| crystal | space group | theory | result |
|---|---|---|---|
| (NH4)2S2O5 | Pnma | r²SCAN+SOC | magnitude of the valence-band spin splitting 0.00 meV; coefficient α of the SOC-induced valence-band spin splitting 0.00 eV Å; spin-orbit-induced spin splitting in the conduction band 0.00 meV; SOC-induced spin-splitting parameter α (conduction band) 0.00 eV Å |
| monoclinic C12H8MoN2O4Zn | P21/m, monoclinic | r²SCAN+SOC | magnitude of the valence-band spin splitting 0.00 meV; coefficient α of the SOC-induced valence-band spin splitting 0.00 eV Å; spin-orbit-induced spin splitting in the conduction band 0.00 meV; SOC-induced spin-splitting parameter α (conduction band) 0.00 eV Å |
| monoclinic AgHg2GaF8 | C2/m, monoclinic | r²SCAN+SOC | magnitude of the valence-band spin splitting 0.00 meV; coefficient α of the SOC-induced valence-band spin splitting 0.00 eV Å; spin-orbit-induced spin splitting in the conduction band 0.00 meV; SOC-induced spin-splitting parameter α (conduction band) 0.00 eV Å |
| orthorhombic C4H4CdN10 | Pbcn, orthorhombic | r²SCAN+SOC | magnitude of the valence-band spin splitting 0.00 meV; coefficient α of the SOC-induced valence-band spin splitting 0.00 eV Å; spin-orbit-induced spin splitting in the conduction band 0.00 meV; SOC-induced spin-splitting parameter α (conduction band) 0.00 eV Å |
| C16H14O6 | Pba2 | r²SCAN+SOC | magnitude of the valence-band spin splitting 0.00 meV; spin-orbit-induced spin splitting in the conduction band 0.00 meV |
| tetragonal CsTl2NbS4 | I-42m, tetragonal | r²SCAN+SOC | magnitude of the valence-band spin splitting 0.00 meV; coefficient α of the SOC-induced valence-band spin splitting 0.19 eV Å; spin-orbit-induced spin splitting in the conduction band 300 meV |
| trigonal K2Ga4O7 | P-31m, trigonal | r²SCAN+SOC | magnitude of the valence-band spin splitting 0.00 meV; coefficient α of the SOC-induced valence-band spin splitting 0.00 eV Å; spin-orbit-induced spin splitting in the conduction band 0.00 meV; SOC-induced spin-splitting parameter α (conduction band) 0.00 eV Å |